Simulation summary

formula, symmetry, functional, remark, energy above the hull (EAH) [meV per atom], D_calc [g/cm^3], formation energy E_f calculated with spin–orbit coupling (SOC) [eV per atom]
monoclinic TlSmP2Se6, #4, r2SCAN+rVV10, 4f levels left out, 0.0, 5.64, -0.765